{"formula": "Cu2(SO4)3", "sg": "R-3", "xc": "r2SCAN shifted to the HSE06 gap", "RI (long-wavelength limit)": 2.46, "high-frequency relative permittivity": 6.08, "n(589 nm)": 2.77, "Δn (long-wavelength limit)": 0.037, "birefringence at 589 nm": 0.930, "lowest photon energy with direct absorption coefficient α_dir ≥ 1 μm⁻¹ [eV]": 1.72}
{"formula": "NiSnF4", "sg": "C2", "xc": "r2SCAN+U+rVV10 shifted to the HSE06 gap", "RI (long-wavelength limit)": 1.80, "high-frequency relative permittivity": 3.23, "n(589 nm)": 1.85, "Δn (long-wavelength limit)": 0.135, "birefringence at 589 nm": 0.181, "ν_d": 20}
{"formula": "C2H8N4O4Se", "sg": "No. 2", "xc": "r2SCAN+rVV10 shifted to the HSE06 gap", "RI (long-wavelength limit)": 1.68, "high-frequency relative permittivity": 2.83, "n(589 nm)": 1.71, "Δn (long-wavelength limit)": 0.236, "birefringence at 589 nm": 0.251, "ν_d": 42}
{"formula": "K3TaPo2Se2", "sg": "No. 42", "xc": "r2SCAN shifted to the HSE06 gap + spin-orbit coupling", "RI (long-wavelength limit)": 2.36, "high-frequency relative permittivity": 5.55, "n(589 nm)": 2.72, "Δn (long-wavelength limit)": 0.190, "birefringence at 589 nm": 0.302, "lowest photon energy with direct absorption coefficient α_dir ≥ 1 μm⁻¹ [eV]": 1.65}